Simulation summary

r²SCAN run on Ti3TaPd2 [P4/mmm] finished: largest sphere-integrated spin magnetisation = 0.78 μ_B
r²SCAN run on Ti2VIr intermetallic [P42/mmc] finished: largest sphere-integrated spin magnetisation = 0.29 μ_B, avg. spin splitting (VBM − 1 eV to VBM) = 0.058 eV, average spin splitting in the lowest 1 eV of unoccupied states = 0.097 eV, energy of the lowest competing magnetic order relative to the lowest altermagnetic order = 1.1 meV per magnetic atom
r²SCAN run on Ba4Ru3TaO12 (barium ruthenium tantalum oxide) [R-3m] finished: largest sphere-integrated spin magnetisation = 0.78 μ_B
r²SCAN run on SrNbF6 (strontium niobium fluoride) [C2] finished: largest sphere-integrated spin magnetisation = 0.48 μ_B